At the DFT-PBEsol level, vacancy-ordered double perovskite Cs2SnCl6 (+0.5% biaxial strain in the (001) plane) shows a lowest q = 0 optical phonon frequency ν_opt (minus sign if imaginary) of 45.21 cm^-1.

At the r2SCAN, of the electrons alone, at long wavelengths level, the yttrium protactinium oxide YPaO4 (space group I41/amd) shows an optical refractive index of 2.240 and a Δn of 0.049.

At the r2SCAN+rVV10 level, B2SeS2 (space group Cm) shows a crystallographic density Dx of 2.17 g/cc and an atomization energy per atom of 4.66 eV/atom.

At the DFT-PBEsol level, MoW2 (space group P-3m1) shows a bulk resistivity at room temperature of 5.3 uOhm cm.

According to vdW-DF, AlBP2 (space group Cmm2) has a calculated energy gap of 0.55 eV.

At the DFT-r2SCAN level, TiGa2 intermetallic (space group I4/mmm) (on the lattice of TiAl2) shows a resistivity–mean free path product in the basal plane of 12.34 10⁻¹⁶ Ω m² and a ρλ product along [001] of 16.27 10⁻¹⁶ Ω m².

At the r2SCAN, from the optical spectrum level, the strontium yttrium telluride SrY3Te4 (space group Pm-3m) shows a Drude plasma frequency of 4.81 eV.

According to DFT-r2SCAN, LaYTa2O8 (space group C2) has a calculated energy gap of 4.61 eV.